DFT results

Sc$_{6}$Al$_{2}$N [Fm$\bar{3}$m] by r2SCAN meta-GGA → unit cell volume (36 atoms) 697.0 Å³
LuCo$_{2}$Ge$_{2}$ [Fmmm] by HSE06 hybrid DFT → unit cell volume (Z = 4) 300.3 Å³, volume per atom 15.02 Å³
LuMo$_{6}$Se$_{8}$ [R$\bar{3}$] by r2SCAN meta-GGA → cell volume (hexagonal axes) 916.2 Å³, number of atoms in the cell 45
Ba$_{2}$GaSe$_{4}$ [P2$_{1}$/c] by vdW-DF3-opt2 → cell volume V 1688 Å³, number of atoms in the cell 56, volume per atom 30.14 Å³
Pt$_{4}$AgPdSi$_{2}$ [Cm] by HSE12s+SOC → cell volume V (Z = 2) 239.4 Å³, volume per atom 14.97 Å³
dicalcium silicate [Fddd] by MACE-MPA-0 (machine-learned potential) → cell volume V 761.1 Å³, number of atoms in the cell 56
La$_{3}$O$_{2}$S [P$\bar{3}$m1] by MACE-MPA-0 (machine-learned potential) → volume of the unit cell (Z = 1) 115.8 Å³
NiFe2Se4 [C2/m] by DFT (PBEsol) → unit cell volume (Z = 2) 217.0 Å³
Ca$_{3}$Hg$_{3}$Sb$_{4}$ [I$\bar{4}$3d] by r2SCAN meta-GGA → unit cell volume 1102 Å³, number of formula units Z 4
Ti$_{3}$Co$_{8}$Al [P3m1] by r2SCAN meta-GGA (remark: doubtful) → volume of the unit cell (Z = 1) 147.8 Å³
Ba2MgCl6 [P-31m] by r2SCAN0 → unit cell volume 277.8 Å³, number of atoms in the cell 9
CsK$_{2}$Br$_{3}$ [I4/mmm] by DFT (PBEsol) → volume of the conventional unit cell 475.8 Å³, number of formula units Z 2, volume per atom 39.65 Å³
Zr$_{8}$Cu$_{2}$FeNi [P422] by EAM (force field) → unit cell volume (12 atoms) 216.1 Å³, volume per atom 18.01 Å³
Zn$_{4}$S$_{3}$Se [P3m1] by Stillinger-Weber (force field) → unit cell volume 164.8 Å³, number of atoms in the cell 8, volume per atom 20.60 Å³
SrCd$_{2}$Sb$_{2}$ [P$\bar{3}$m1] by r2SCAN meta-GGA → unit cell volume (5 atoms) 153.9 Å³
Cu$_{4}$FeTiO$_{6}$ [P1] by r2SCAN+U → unit-cell volume 137.8 Å³, number of formula units Z 1
Pt2GeSi [Pmc21] by PET-OMat-S (machine-learned potential) → unit cell volume 128.7 Å³, number of formula units Z 2
K2NaHgF6 [P21/c] by r2SCAN meta-GGA → volume of the conventional unit cell (Z = 2) 321.6 Å³
Au$_{3}$SnBi [P2$_{1}$/c] by r2SCAN meta-GGA → unit-cell volume 459.6 Å³, number of formula units Z 4
Rh$_{2}$CuAl$_{3}$ [Cmmm] by r2SCAN meta-GGA → volume of the conventional unit cell 158.2 Å³, number of formula units Z 2
AgCoF$_{3}$ [C2/m] by r2SCAN+U → unit-cell volume (Z = 4) 289.8 Å³
HfPtS$_{4}$ [P2/m] by PBE+D3(BJ) → conventional cell volume 119.1 Å³, number of formula units Z 1
Ca₈SeSTe₆ [Pmm2, no. 25] by PET-MAD-S 1.6 (machine-learned potential) → volume of the conventional unit cell 597.7 Å³, number of formula units Z 1
strontium iron tungstate [P2$_{1}$/c] by r2SCAN meta-GGA → unit cell volume 247.4 Å³, number of formula units Z 2
Sr$_{2}$PdO$_{3}$ [Immm] by r2SCAN+rVV10 → volume of the unit cell (Z = 2) 178.4 Å³
rock-salt tin telluride [Fm$\bar{3}$m] by revPBE → unit cell volume (8 atoms) 270.2 Å³
Y$_{4}$IrO$_{3}$ [Cmmm] by DFT (PBEsol) → cell volume (16 atoms) 257.2 Å³, volume per atom 16.07 Å³
CuHg2AlSe4 [I-42m] by TM → conventional cell volume 399.0 Å³, number of formula units Z 2
BaTlSb [Cmc21] by r2SCAN meta-GGA → unit-cell volume 468.7 Å³, number of formula units Z 4
Al$_{4}$P$_{3}$As [R3m] by DFT (PBEsol) → unit cell volume (hexagonal axes) 505.4 Å³, number of atoms in the cell 24, volume per atom 21.06 Å³
Mg$_{2}$CdSe$_{3}$ [Cc] by r2SCAN+rVV10 → volume of the unit cell 642.5 Å³, number of atoms in the cell 24
Rh3Te [I4/mmm] by r2SCAN meta-GGA → cell volume V (Z = 4) 308.2 Å³